{"formula": "ZrPdCuIn", "sg": "F-43m", "xc": "r²SCAN", "average interband ε₂ between 800 and 2500 nm": 27}
{"formula": "Ge4 Ir1 Pd2 Pt1", "sg": "Pm, monoclinic", "xc": "LDA", "remark": "doubtful: it includes the strain energy of another functional's geometry", "IrPdGe2–PtPdGe2 mixing energy (Pmn21 endmembers as reference) [meV atom⁻¹]": -1.567}
{"formula": "TaSi2–CdS(0001) interface", "xc": "r²SCAN with HSE06 band edges", "remark": "this method failed a lab check: a barrier's change between two contacts on one III–V crystal; this method failed a lab check: a barrier's change between two nitrides or other such compounds on Si or Ge", "n-type SBH [eV]": 0.03, "p-type SBH [eV]": 2.13}
{"formula": "Er2Mo3Si4", "sg": "P21/c", "xc": "r²SCAN", "remark": "metallic, and in good metals electrons carry most of the heat", "ratio of bulk modulus to shear modulus": 1.57, "longitudinal sound velocity [km s⁻¹]": 6.17, "shear-wave speed c_s [km s⁻¹]": 3.62, "average elastic wave velocity v_m [km s⁻¹]": 4.01, "T_Debye [K]": 470, "theoretical minimum κ_L [W m-1 K-1]": 1.2}